{"compound": "monoclinic Fe2Mo2O7(SeO3)2·H2O", "space_group": "C2/c", "method": "r2SCAN+U", "first-neighbor distance r(H–O) [angstrom]": 0.98, "first-neighbor distance r(Mo–O) [angstrom]": 1.69, "first-neighbor distance r(Se–O) [angstrom]": 1.69, "first-neighbor distance r(Fe–O) [angstrom]": 1.93}
{"compound": "orthorhombic Sc7SbS5", "space_group": "Cmcm", "method": "r2SCAN meta-GGA", "first-neighbor distance r(Sc–S) [angstrom]": 2.51, "first-neighbor distance r(Sc–Sb) [angstrom]": 2.88}
{"compound": "tetragonal Cs2RbMg2Br7 (cesium rubidium magnesium bromide)", "space_group": "I4/mmm", "method": "r2SCAN+rVV10", "first-neighbor distance r(Mg–Br) [angstrom]": 2.64, "first-neighbor distance r(Cs–Br) [angstrom]": 3.60, "first-neighbor distance r(Rb–Br) [angstrom]": 3.70}
{"compound": "orthorhombic intermetallic Sr6Al2Sn", "space_group": "Immm", "method": "r2SCAN meta-GGA", "Al–Al nearest-neighbor distance [angstrom]": 2.60, "first-neighbor distance r(Sr–Al) [angstrom]": 3.33, "first-neighbor distance r(Sr–Sn) [angstrom]": 3.53}